First-principles data

calcite CaCO3 (space group R-3c), (10-11) surface, ending in half a plane of CaO2 over CO, from the bulk band edges by HSE06 hybrid DFT → surface ionization energy 7.26 eV
orthorhombic AsCdP (space group I2$_{1}$2$_{1}$2$_{1}$), (011) facet, terminated by half a layer of Cd, with As beneath, from the bulk band edges by r2SCAN meta-GGA → surface ionization energy 4.26 eV
rhombohedral As$_{2}$SSe$_{2}$ (space group R-3m), (10-17) facet, Se-terminated, with As beneath, from the bulk band edges by HSE06 hybrid DFT → surface ionization energy 5.39 eV
KAu(SO4)2 (space group C2/c), (100) surface, ending in O over S, O and O, from the bulk band edges by HSE06 hybrid DFT → surface ionization energy 10.21 eV
LiO2 (space group Cccm), (110) surface by r2SCAN meta-GGA → surface ionization energy 5.09 eV
orthorhombic MgFeRhO$_{4}$ (magnesium iron rhodium oxide) (space group Imma), (110) facet by r²SCAN+U → surface ionization energy 4.58 eV
CdI2-type VI2 (space group P-3m1), (0001) surface, ending in I over V, from the bulk band edges by HSE06 hybrid DFT → surface ionization energy 6.22 eV
CdZn4Se3Te2 (space group Imm2), (010) surface, 6.3 Å film by vdW-DF-C09 → surface ionization energy 5.14 eV
hexagonal Ba(ClO$_{4}$)$_{2}$·3H$_{2}$O (space group P6$_{3}$/m), (0001) facet, O-terminated, with 3 O beneath, from the bulk band edges by r2SCAN meta-GGA → surface ionization energy 8.17 eV
hexagonal holmium hydroxide, (10-11) facet, terminated by half a layer of H, with O, half a layer of H and O beneath, from the bulk band edges by HSE06 hybrid DFT (remark: 4f levels left out) → surface ionization energy 6.04 eV
skutterudite Co2Ge3S3 (space group R-3), (01-12) surface, ending in half a plane of S over Ge2S2, from the bulk band edges by r2SCAN meta-GGA → surface ionization energy 4.87 eV
rhombohedral ordered Ga$_{0.8}$Al$_{0.2}$As$_{0.6}$Sb$_{0.4}$ (space group R3m), (11-20) facet, thickness t = 6.2 Å by r2SCAN meta-GGA → surface ionization energy 5.15 eV
monoclinic Al$_{2}$AsB$_{2}$N$_{3}$ (space group Cm), (010) facet, thickness t = 6.6 Å by HSE12s+SOC (remark: doubtful: this k-mesh is coarse for a metal) → surface ionization energy 4.86 eV
monoclinic Bi$_{3}$SbTe$_{6}$ (space group P2$_{1}$/m), (10-1) facet, Te-terminated, with Bi beneath, from the bulk band edges by HSE06 hybrid DFT → surface ionization energy 5.36 eV
trigonal silver aluminum selenide (AgAlSe$_{2}$) (space group P3m1), (11-20) facet, thickness t = 5.6 Å by GGA-PBEsol → surface ionization energy 5.63 eV
MgSn2O3 (space group Pnma), (001) surface, ending in O over MgSn, from the bulk band edges by HSE06 hybrid DFT → surface ionization energy 4.54 eV
V2MoO8 (space group Cmm2), (150) surface, ending in half a plane of O over O, from the bulk band edges by HSE06 hybrid DFT → surface ionization energy 9.40 eV
orthorhombic Cl$_{4}$Cs$_{2}$Ge (space group P2$_{1}$2$_{1}$2), (010) facet by r²SCAN+rVV10 → surface ionization energy 5.81 eV
tetragonal Na$_{3}$CoO$_{2}$ (sodium cobalt oxide) (space group P4$_{2}$/mnm), (100) facet, thickness t = 9.3 Å by GGA-PBEsol → surface ionization energy 2.32 eV
monoclinic Sr$_{3}$NiScO$_{6}$ (strontium nickel scandium oxide) (space group C2/c), (11-1) facet, terminated by 2 Sr, with O beneath, from the bulk band edges by HSE06 hybrid DFT → surface ionization energy 3.75 eV
PbCdZn2Se4 (space group I-4), (100) surface, 9.2 Å film by r2SCAN meta-GGA → surface ionization energy 5.81 eV
orthorhombic tungsten trioxide (WO$_{3}$) (space group P2$_{1}$2$_{1}$2$_{1}$), (010) facet, terminated by half a layer of WO, with O beneath, from the bulk band edges by r2SCAN meta-GGA → surface ionization energy 8.76 eV
tetragonal tristrontium silicate (Sr$_{3}$SiO$_{5}$) (space group I4/mcm), (100) facet, Sr-terminated, with 2 O beneath, from the bulk band edges by r2SCAN meta-GGA → surface ionization energy 3.70 eV
monoclinic vanadium oxytrifluoride (VOF$_{3}$) (space group P2$_{1}$/c), isolated sheet, 2L by rVV10 → surface ionization energy 9.92 eV